DFT results

beta-N₂SZr₂ by diffusion Monte Carlo on cohesion (with LDA's fixed nodes, against r2SCAN+rVV10) → cohesive energy correction ΔE_coh from diffusion quantum Monte Carlo -0.04 eV/atom
BaB2S4 [Cc] by diffusion Monte Carlo on cohesion (with LDA's fixed nodes, against r2SCAN) → cohesive energy correction ΔE_coh from diffusion quantum Monte Carlo -0.04 eV/atom
anticotunnite lithia by diffusion Monte Carlo on cohesion (with LDA's fixed nodes, against r2SCAN) → cohesive energy correction ΔE_coh from diffusion quantum Monte Carlo 0.04 eV/atom